DFT results

Crystal & Symmetry & Theory & Result \\
\hline
Nd3BiO6 & R-3 & the study of doping limits (r2SCAN, against HSE06's band edges) & VBM-referenced Fermi energy at the hole-doping limit 0.41 eV \\
AgZnInSe3 & C222_1, No. 20 & the study of doping limits (r2SCAN+rVV10, against HSE06's band edges) & VBM-referenced Fermi energy at the hole-doping limit 0.42 eV; EC − EF at the n-type doping limit 0.12 eV; max(n-type doping limit below CBM, p-type doping limit above VBM) 0.42 eV \\